DFT results

We ran r2SCAN on L12 FePd3 (space group Pm-3m) and found that its cell volume per atom is 14.4 Å^3/atom.

We ran r2SCAN0 on cubic Ag1 Ba1 Bi1 Sr1 (space group No. 216) (-2% biaxial strain parallel to (111)) and found that its cell volume per atom is 34.1 Å^3/atom.

We ran PET-MAD-S 1.6+D3(BJ) (machine-learned potential) on rhombohedral Br1 Mg1 N1 Sr1 (space group No. 166) and found that its cell volume per atom is 19.3 Å^3/atom.

We ran SevenNet-l3i5 (machine-learned potential) on rhombohedral ordered Mo₀.₅W₀.₅Ir₃Ge₄ (space group No. 146) (at p = 4 GPa) and found that its cell volume per atom is 14.8 Å^3/atom.

When monoclinic I4 K1 Rb2 Tl1 (space group No. 10) is calculated with SevenNet-0+D3(BJ) (machine-learned potential), the cell volume per atom is 45.8 Å^3/atom.

When rhombohedral Cd2 Se5 Sn2 Zn1 (space group No. 160) (at p = 4.5 GPa) is calculated with PET-MAD-S 1.6 (machine-learned potential), the cell volume per atom is 22.2 Å^3/atom.

When tetragonal Cl6 Cr1 Cs2 Sr1 (space group No. 139) is calculated with r2SCAN+U+rVV10, the cell volume per atom is 30.2 Å^3/atom.

We ran r2SCAN+U on monoclinic Ca3 Mo2 O7 (space group No. 9) and found that its cell volume per atom is 12.7 Å^3/atom.